Simulation summary

With r²SCAN with HSE06 band edges, we obtain for Ce_{Ba} in BaSiN2 [No. 64] an emission width at 300 K (hole capture at charge 0) of 0.46 eV. Calculations on the (100) surface of LaAgOSe [P4/nmm] (6.1 Å film) with DFT (PBEsol) yield a calculated band gap of 0.77 eV. Calculations on holes in In2GaAlTe4 [No. 5] with r²SCAN + SOC (remark: The undoped crystal's own electrons and holes change the coefficient by 10 μV/K or more up to 10¹⁹ per cm³ at 600 K and up to 10²⁰ at 900 K, and the second set's often at heavier doping and lower temperature too. Those values, of which some even have their sign reversed, hang on the gap, and on giving electrons and holes the same relaxation time. r2SCAN usually makes a gap too narrow. HSE06 gives these bands a gap of 0.70 eV) yield a highest power factor over relaxation time (300 K) of 12 ×10¹⁰ W/(m K² s), a highest power factor over relaxation time (600 K) of 29 ×10¹⁰ W/(m K² s) and a highest power factor over relaxation time (900 K) of 52 ×10¹⁰ W/(m K² s). With DFT (PBEsol), we obtain for PdAu2Zn2 [No. 166] (at 4.5 GPa) a density of states within about 0.2 eV of the Fermi level of 0.219 states/eV per atom. Calculations on TlSr2TaO6 [No. 14] with r2SCAN meta-GGA yield an energy above hull of 0.0 meV/atom, a cohesive energy of 5.74 eV/atom, a density of 7.79 g/cm³ and a formation energy with spin-orbit coupling of -2.666 eV/atom. Calculations on interstitial H in RbBS3 [P21/c] with r²SCAN with HSE06 band edges yield a zero phonon line (electron capture at charge 0) of 1.89 eV, a relaxation energy (electron capture at charge 0) of 0.75 eV, a mean phonon energy (electron capture at charge 0) of 47 meV, a lower bound on the Huang Rhys factor (electron capture at charge 0) of 16.1, a classical barrier to nonradiative capture (electron capture at charge 0) of 0.43 eV and an emission peak if radiative (electron capture at charge 0) of 1.14 eV. Calculations on ZnCr2TiO6 [No. 146] with r²SCAN+U yield a mean Bader charge (Zn) of 1.38 e, a mean Bader charge (Cr) of 1.88 e, a mean Bader charge (Ti) of 2.35 e and a mean Bader charge (O) of -1.25 e. With r²SCAN+rVV10 and r²SCAN, we obtain for ZnInGaTe3S [No. 1] a hole Frohlich coupling of 0.630, a hole polaron binding of 16 meV and a mean longitudinal polar phonon of 25 meV. With r2SCAN meta-GGA, we obtain for V2CoRh9 [No. 123] an energy of formation of -0.27 eV/atom. With r2SCAN meta-GGA, we obtain for CdZnS2 [No. 33] a highest phonon frequency of 331 cm-1, a highest longitudinal phonon frequency at gamma of 331 cm-1, a mean phonon frequency of 192 cm-1, a Debye temperature of the mean phonon frequency of 369 K, a widest phonon gap of 68 cm-1 and a zero point energy of 35.7 meV/atom. With r2SCAN meta-GGA, we obtain for Mg3Zn4O7 [No. 160] (+2% biaxial strain in the (0001) plane) a calculated band gap of 1.73 eV. Calculations on Sc4Pt3 [R-3m] with r2SCAN meta-GGA yield an absorption of a small sphere in water (400 to 700 nm) of 24 μm²/μm³ and an absorption of a small sphere in water (700 to 1350 nm) of 5.1 μm²/μm³. With r²SCAN+rVV10, we obtain for K2Ba2O3 [R-3m] an energy of formation of -2.10 eV/atom. Calculations on Li2Ba2PtO6 [No. 166] with r2SCAN meta-GGA yield a net moment of 0.18 μB/atom. Calculations on lautite (CuAsS) [No. 62] with HSE06 + SOC yield a undoped conductivity over relaxation time (c, 300 K) of 1.8e-05 ×10¹⁸ per Ω m s, a undoped conductivity over relaxation time (c, 600 K) of 0.014 ×10¹⁸ per Ω m s and a undoped conductivity over relaxation time (c, 900 K) of 0.17 ×10¹⁸ per Ω m s. Calculations on Sr_{i} in Sr2Zr7O16 [No. 148] with r²SCAN with HSE06 band edges yield a transition level above valence band (+2/+1) of 4.42 eV and a transition level below conduction band (+2/+1) of 1.25 eV. With r²SCAN+D3(BJ), we obtain for WSSe [Pm] a lattice constant a of 5.595 Å, a lattice constant b of 3.232 Å, a lattice constant c of 12.79 Å, a density of 8.469 g/cm³, a mean distance to the nearest neighbour of 2.446 Å and a β of the conventional cell of 90.42 °. With r2SCAN meta-GGA, we obtain for LaNb2N4 [No. 63] a colour CIELAB (L*) of 67, a colour CIELAB (a*) of 1, a colour CIELAB (b*) of 1 and a colour CIELAB (C*) of 2. With r²SCAN+U, we obtain for CuRu3O12 [No. 161] a magnetisation of 0.039 T. With r2SCAN meta-GGA, we obtain for Zr3Ti3Ga2Si [P-62m] a net moment of 0.00 μB/atom. With r2SCAN meta-GGA, we obtain for BaCaO2 [No. 62] (remark: without LO-TO splitting) a top optical phonon of 502 cm-1. With EAM (force field), we obtain for Co5Pd [P-3m1] a shear modulus (Hill average) of 60.15 GPa, a Young's modulus (Hill average) of 162.7 GPa, an elastic constant C11 of 256.9 GPa, an elastic constant C12 of 157.3 GPa, an elastic constant C13 of 125.8 GPa and an elastic constant C33 of 321.0 GPa. With HSE06 hybrid DFT, we obtain for TiTaInC [No. 186] a volume of 15.0 Å³/atom. Calculations on Tl2CaTa2O7 [No. 12] with r²SCAN+rVV10 yield a calculated band gap of 2.12 eV. With r²SCAN with HSE06 band edges, we obtain for V_{Se} in FeSbSe [No. 14] an emission width at 300 K (hole capture at charge 0) of 0.18 eV. Calculations on AgAsO3 [No. 12] with r2SCAN meta-GGA (remark: elastically unstable) yield an elastic constant (C11) of 306 GPa, an elastic constant (C12) of 117 GPa, an elastic constant (C13) of 67.6 GPa, an elastic constant (C22) of 236 GPa, an elastic constant (C23) of 56.4 GPa and an elastic constant (C33) of 165 GPa. With r²SCAN+rVV10, we obtain for Sr4Bi3 [No. 220] a states at Fermi level with spin-orbit coupling of 0.40 per eV per atom. Calculations on C2H14N2O6P2 [No. 14] with r²SCAN+rVV10 yield a nearest neighbours (H–O) of 1.02 Å, a nearest neighbours (H–N) of 1.04 Å, a nearest neighbours (C–H) of 1.09 Å, a nearest neighbours (H–P) of 1.40 Å and a nearest neighbours (P–O) of 1.51 Å. With r²SCAN with HSE06 band edges, we obtain for La_{Ba} in tetragonal BaMoO4 (remark: further charges may be stable) a unpaired electrons (charge +1) of 0.00 and a unpaired electrons (charge 0) of 1. With r²SCAN+rVV10 shifted to the HSE06 gap, we obtain for KCrSnSe4 [No. 6] a calculated onset above band gap of 0.50 eV, an onset of direct absorption at 10 per μm of 2.37 eV, a direct absorption at 589 nm of 4.9 per μm and an efficiency of an ideal solar cell 0.5 μm thick by direct absorption of 18.6 %. Calculations on the (111) surface of A15 Nb3Sn [Pm-3n] with r2SCAN meta-GGA yield a work function of 3.93 eV. Calculations on a (100)-oriented film of ScNi2B2C (about 8 Å thick (on the ordered crystal's own axes)) with HSE06 hybrid DFT yield a work function of 4.24 eV.